formula & space group & theory & result \\
\hline
Ag₂Hf₃La₂O₁₀ & I4/mmm, tetragonal & MACE-MPA-0+D3(BJ) (machine-learned potential) & unit-cell volume 486.1 Å³; number of atoms in the cell 34 \\
B₄Ta₃V₃ & Amm2, orthorhombic & r2SCAN meta-GGA & unit-cell volume (20 atoms) 224.2 Å³ \\